First-principles data

Within vdW-DF3-opt2, CuI [#62] is found to have a net magnetic moment of 0.00 μB per formula unit.

tetragonal AsFe2 was studied in DFT (r2SCAN), where its net magnetic moment equals 3.30 μB per formula unit.

Within r2SCAN+rVV10, Ge5SSe4 [#166] is found to have a net magnetic moment of 0.00 μB per formula unit.

Within HSE06+D3, ClO2SbZn [#11] is found to have a net magnetic moment of 0.00 μB per formula unit.

Within r2SCAN+rVV10, CoHfS3 [#156] (remark: the magnetic order is undecided) is found to have a net magnetic moment of 0.04 μB per formula unit.

Within r2SCAN+U, Cu24LiO32Sr7 [#35] (remark: the magnetic order is undecided) is found to have a net magnetic moment of 0.00 μB per formula unit.

MoRh2Ti3 [#123] was studied in DFT (r2SCAN), where its net magnetic moment equals 0.00 μB per formula unit.

Within DFT (r2SCAN), EuPaCo2H6 [P4/mmm] is found to have a net magnetic moment of 1.76 μB per formula unit.

Within HSE12s, CuEuFS [#129] is found to have a net magnetic moment of 7.0 μB per formula unit.

Within DFT (r2SCAN), Be7Co4Hf3Si [#225] (remark: the magnetic order is undecided) is found to have a net magnetic moment of 0.00 μB per formula unit.

Within DFT (r2SCAN), BaLiMg [#91] is found to have a net magnetic moment of 0.00 μB per formula unit.

Ni2OsIr2 [C2/m] was studied in DFT (r2SCAN), where its net magnetic moment equals 0.00 μB per formula unit.

Within r2SCAN+rVV10, Cs4F12Ga2KLi [#166] is found to have a net magnetic moment of 0.00 μB per formula unit.

Within r2SCAN+U+rVV10, CrO4Y [#141] is found to have a net magnetic moment of 1.00 μB per formula unit.

Li2MoO4 [#5] was studied in DFT (r2SCAN), where its net magnetic moment equals 0.00 μB per formula unit.

PuNi3-type Fe3Th was studied in DFT (r2SCAN), where its net magnetic moment equals 6.5 μB per formula unit.